{"compound": "Ca3Au2Al7", "space_group": "R-3m, rhombohedral", "method": "r2SCAN", "formation energy from the elements [eV atom⁻¹]": -0.48}
{"compound": "BaMn2As2", "space_group": "I4/mmm, tetragonal", "method": "r2SCAN", "Weiss temperature θ_W [K]": -2410, "maximum spin-wave velocity [km s⁻¹]": 37}
{"compound": "Pd2AgZn", "space_group": "Fm-3m", "system": "at 8 GPa", "method": "PET-OMAD-S (machine-learned potential)", "remark": "without LO-TO splitting", "top zone-centre optical mode [cm-1]": 225}
{"compound": "Ga2Se2S", "space_group": "Cc", "method": "r2SCAN shifted to the HSE06 gap", "real part of the refractive index for E ∥ a at 589 nm": 2.63, "real part of the refractive index for E ∥ b at 589 nm": 2.64, "refractive index n for 589 nm light polarised normal to (001)": 2.67}
{"compound": "PtNi4", "space_group": "I4/m", "system": "-4.5% uniaxial strain along [110]", "method": "SevenNet-0 (machine-learned potential)", "remark": "without LO-TO splitting", "top zone-centre optical mode [cm-1]": 247}
{"compound": "beta-Na2UO4", "space_group": "Pbca, orthorhombic", "method": "r2SCAN shifted to the HSE06 gap + SOC", "energy at which direct absorption first reaches 1 per micrometre [eV]": 3.76, "calculated onset energy in excess of the band gap E_g [eV]": 0.15, "energy at which direct absorption first reaches 10 per micrometre [eV]": 4.58, "α_direct at λ = 589 nm [per μm]": 0.00, "ideal solar cell efficiency for a 0.5 μm thick absorber with direct absorption only [%]": 0.4}
{"compound": "Ag2HfS3", "space_group": "C2/m, monoclinic", "method": "r2SCAN + SOC", "r2SCAN-calculated gap including spin-orbit effects [eV]": 1.42}
{"compound": "GeSi8As7", "space_group": "P2/m", "system": "(201) surface", "method": "r2SCAN", "remark": "perhaps lowered by a distortion", "surface energy per unit area [J/m2]": 0.24}
{"compound": "Nb2MoZn6", "space_group": "P6_3/mmc, hexagonal", "system": "spin-restricted", "method": "r2SCAN", "formation energy from the elements [eV atom⁻¹]": -0.19}
{"compound": "TaN", "space_group": "P-62m, hexagonal", "system": "dilute Y_Ta center", "method": "r2SCAN", "dissolution energy at saturation [eV]": 0.90, "solute-induced volume change [Å³ per solute atom]": 6.6}
{"compound": "LiAgO", "space_group": "I4/mmm, tetragonal", "method": "r2SCAN", "ab-plane effective electron mass [m₀]": 0.52, "effective electron mass in the c direction [m₀]": 2.0}
{"compound": "CaAu5", "space_group": "F-43m", "method": "r2SCAN", "volume-normalized absorption cross section of a small nanosphere in water (400–700 nm) [μm²/μm³]": 20, "volume-normalized absorption cross section of a small nanosphere in water (700–1350 nm) [μm²/μm³]": 4.9}
{"compound": "PdZn11In", "space_group": "C2/m", "method": "r2SCAN", "maximum ρλ over the transport axes [×10⁻¹⁶ Ω m²]": 11.7}
{"compound": "Co3(C2O4)(SeO3)2", "space_group": "C2/m, monoclinic", "system": "calculated at 300 K", "method": "r2SCAN+U", "phonon frequency below which 50% of the heat is carried for a grain size of 100 nm [cm-1]": 66, "phonon frequency below which 90% of the heat is carried for a grain size of 100 nm [cm-1]": 181}
{"compound": "Pd3AgCu2", "space_group": "P-3m1, trigonal", "method": "r2SCAN+SOC", "calculated energy gap [eV]": 0.00}
{"compound": "CsPbCl5", "space_group": "Immm", "method": "r2SCAN+rVV10", "formation energy from the elements [eV atom⁻¹]": -1.35}
{"compound": "Y2SnN", "space_group": "P6_3/mmc, hexagonal", "method": "PET-MAD-S 1.6 (machine-learned potential)", "bulk modulus B_0 [GPa]": 95}
{"compound": "Ag3NpSe4", "space_group": "C2/m, monoclinic", "method": "HSE06", "calculated energy gap [eV]": 0.00}
{"compound": "orthorhombic Y2Mo3O12", "space_group": "Pbcn, orthorhombic", "method": "r2SCAN", "strongest IR peak position [cm-1]": 831, "intensity of the strongest IR band [km/mol]": 4125, "total infrared intensity [km/mol]": 16203, "ω_LO,max [cm-1]": 992}
{"compound": "Ba3Al2P4 (101) surface", "space_group": "Pnma, orthorhombic", "system": "terminated by 2 Ba, with Ba beneath, from the bulk band edges", "method": "HSE06", "conduction band minimum below the vacuum level [eV]": 1.10}
{"compound": "Ti3Al7 (110) surface", "space_group": "C2/m, monoclinic", "system": "film thickness 11.2 Å", "method": "PBEsol", "mean density of states in a window of roughly ±0.2 eV centred on E_F [states/eV per atom]": 0.522}
{"compound": "Ni3In", "space_group": "Pm-3m", "system": "spins ferromagnetic", "method": "r2SCAN", "magnetic moment [μ_B/atom]": 0.22}
{"compound": "Sr2Au6AlSi", "space_group": "R-3m", "method": "r2SCAN", "nearest-neighbour bond length d(Au–Si) [angstrom]": 2.43, "nearest-neighbour bond length d(Au–Al) [angstrom]": 2.53, "nearest-neighbour bond length d(Sr–Au) [angstrom]": 3.46}
{"compound": "WMoSe4", "space_group": "Cmm2, orthorhombic", "system": "negative charge carriers (e⁻)", "method": "r2SCAN + SOC", "remark": "The undoped crystal's own electrons and holes change the coefficient by 10 μV/K or more up to 10¹⁸ per cm³ at 900 K, and the second set's often at heavier doping and lower temperature too. Those values hang on the gap, and on giving electrons and holes the same relaxation time. r2SCAN usually makes a gap too narrow. HSE06 gives these bands a gap of 1.43 eV", "Seebeck coefficient α for a doping density of 1e+18/cm³ at room temperature [μV/K]": -550, "Seebeck coefficient α for a doping density of 1e+19/cm³ at room temperature [μV/K]": -354, "Seebeck coefficient α for a doping density of 1e+20/cm³ at room temperature [μV/K]": -176, "Seebeck coefficient α for a doping density of 1e+21/cm³ at room temperature [μV/K]": -76}
{"compound": "La2CoPtGe4", "space_group": "Amm2, orthorhombic", "method": "r2SCAN", "magnetic moment [μ_B/atom]": 0.00}
{"compound": "amorphous Hf85Al15 oxynitride with 35% N", "method": "r2SCAN with HSE06's shift", "remark": "a learned potential made the glass", "calculated E_g (Tauc) [eV]": 3.565, "n(633 nm)": 2.308}
{"compound": "β-Ga2O3/β-AlInxGa1−xO3 (x = 0.5) interface, strained to β-AlIn0.5Ga0.5O3 (001)", "method": "a dielectric-dependent hybrid + SOC", "ΔE_c (β-AlIn0.5Ga0.5O3 relative to β-Ga2O3) [eV]": 0.215, "calculated bandgap of β-Ga2O3 [eV]": 4.893, "calculated bandgap of β-AlIn0.5Ga0.5O3 [eV]": 5.130}
{"compound": "KLiSnF6", "space_group": "P-31c, trigonal", "method": "r2SCAN shifted to the HSE06 gap", "zero-frequency electronic refractive index": 1.38, "optical dielectric constant": 1.90, "refractive index n (λ = 589 nm)": 1.38, "birefringence Δn at long wavelengths": 0.007, "birefringence at 589 nm": 0.008, "Abbe coefficient": 93}
{"compound": "β-CuSCN", "space_group": "P6_3mc, hexagonal", "system": "H_i center", "method": "DD-RSH-CAM", "donor level (+/0) above E_v [eV]": 1.08, "donor level (+/0) below E_c [eV]": 3.42, "acceptor level (0/-) above E_v [eV]": 2.08, "acceptor level (0/-) below E_c [eV]": 2.42}
{"compound": "2D heterostructure ZrSeS/PtSe2", "method": "r2SCAN+rVV10", "interlayer adhesion energy [meV Å⁻²]": 14.3, "vertical distance between the layers [angstrom]": 3.34, "interfacial dipole shift [eV]": 0.0702}
{"compound": "4H-ZnS", "space_group": "P6_3mc, hexagonal", "method": "r2SCAN", "explicit (electron-phonon) part of the temperature derivative of the energy gap at room temperature [meV/K]": -0.44, "band gap ZPR at fixed lattice parameters [meV]": -104, "phonon-induced band gap shift at room temperature (fixed lattice, including zero-point motion) [meV]": -193}
{"compound": "VSb(SeO3)4", "space_group": "P2_1/c, monoclinic", "method": "r2SCAN", "K/μ": 1.47, "speed of longitudinal sound waves [km s⁻¹]": 4.39, "shear wave velocity [km s⁻¹]": 2.62, "average acoustic velocity [km s⁻¹]": 2.90, "characteristic Debye temperature Θ [K]": 353, "amorphous limit of the lattice thermal conductivity [W/mK]": 0.90}